Crystal & Symmetry & Case & Functional & Remark & Surface energy γ [J/m^2] \\
\hline
MgAuGa(100) & Pnma, no. 62 & - & DFT-r2SCAN & - & 0.85 \\
MnCu2(112) & I4/mmm, no. 139 & - & DFT-r2SCAN & - & 1.75 \\
NbP (niobium phosphide) & I41md, no. 109 & (107) slab & DFT-r2SCAN & - & 2.40 \\
AgCl2 (silver dichloride) & I41/amd, no. 141 & (114) slab & r2SCAN+rVV10 & - & 0.29 \\
Heusler Co2VSi(110) & - & terminated by Co2VSi over Co2VSi & DFT-r2SCAN & - & 2.46 \\
Pd13Al2(511) & C2/m, no. 12 & - & DFT-r2SCAN & - & 1.50 \\
Cu2CdSiTeS3 & Cm & (010) surface & DFT-r2SCAN & - & 0.48 \\
CaMn6GaGe5(0001) & P-6m2, no. 187 & - & DFT-r2SCAN & - & 1.29 \\
Cu2MgSnTe4(102) & I-4, no. 82 & - & r2SCAN+rVV10 & may be polar & 0.53 \\
Th2CI3(210) & Pbcn, no. 60 & - & r2SCAN+D4 & - & 0.16 \\
ZrPd2Cu(100) & I4/mmm, no. 139 & thickness t = 3.9 Å & DFT-HSE06 & doubtful: it includes the strain energy of another functional's geometry & 1.93 \\
W2Si3As3TeS3(10-11) & P-6, no. 174 & - & r2SCAN+rVV10 & may be polar & 1.01 \\
Y6CN2(001) & C2/m, no. 12 & - & DFT-r2SCAN & - & 1.06 \\
SrCaCu2P2(11-20) & P-3m1, no. 164 & thickness t = 8.0 Å & PET-MAD-S 1.6 (machine-learned potential) & - & 1.13 \\
Ni7Zn2Ga3(012) & Fmmm, no. 69 & ISPIN = 1 & DFT-r2SCAN & - & 1.76 \\
CrRu4Ga2Al(114) & I4/mmm, no. 139 & - & DFT-r2SCAN & - & 2.21 \\
Ba2InNbO6 (barium indium niobate) & Fm-3m, no. 225 & (211) slab & DFT-r2SCAN & - & 1.31 \\
Y2AgAu3Al4(001) & P-4m2, no. 115 & terminated by a half layer of AgAu over Al & DFT-r2SCAN & - & 1.40 \\
ThIr2Si2 & P4/nmm & (101) surface & DFT-r2SCAN & - & 1.90 \\
chalcopyrite magnesium silicon phosphide(110) & - & terminated by P over MgSi & DFT-r2SCAN & - & 0.90 \\
InP3 (indium triphosphide) & R-3m, no. 166 & (01-12) slab, terminated by In over P & DFT-r2SCAN & - & 0.77 \\
Na2O2 (sodium peroxide) & P-62m, no. 189 & (21-32) slab & DFT-r2SCAN & may be polar & 0.79 \\
Y7In3N2(110) & Cmmm, no. 65 & terminated by a half layer of Y over YN, Y and In & DFT-r2SCAN & - & 1.25 \\
WRe2Os2C2(10-11) & P63/mmc, no. 194 & - & DFT-r2SCAN & - & 3.70 \\
RbNaSe & P4/nmm & (100) surface, 7.2 Å film & DFT-PBEsol & - & 0.38 \\
BaMnP2O7(001) & P21/c, no. 14 & terminated by O over Ba & r2SCAN+U & - & 0.80 \\
La2MgO4 & I4/mmm & (001) surface, ending in O over La & DFT-r2SCAN & - & 1.21 \\
stannite Ag2CdGeSe4 & I-42m & (100) surface, 8.8 Å film & DFT-PBEsol & - & 0.55 \\
Pr2Pd2In & P4/mbm & (100) surface, ending in half a plane of In over Pd & DFT-r2SCAN & - & 1.15 \\
SrIr2P2(20-21) & P3221, no. 154 & - & DFT-r2SCAN & may be polar & 1.27 \\
double perovskite Ca2InTaO6(111) & - & - & r2SCAN+rVV10 & - & 1.59 \\
NbRhNi(010) & Amm2, no. 38 & thickness t = 5.4 Å & MACE-MPA-0 (machine-learned potential) & doubtful: the cell's symmetry or starting geometry may have kept it from a lower structure & 2.26 \\